Computed values

r2SCAN+SOC run on HgC4N3H5Cl2 [P21/m], hole transport finished: Seebeck coefficient at 900 K (doping 1e+18 per cm³) = 802 μV/K, Seebeck coefficient at 900 K (doping 1e+19 per cm³) = 604 μV/K, Seebeck coefficient at 900 K (doping 1e+20 per cm³) = 406 μV/K, Seebeck coefficient at 900 K (doping 1e+21 per cm³) = 215 μV/K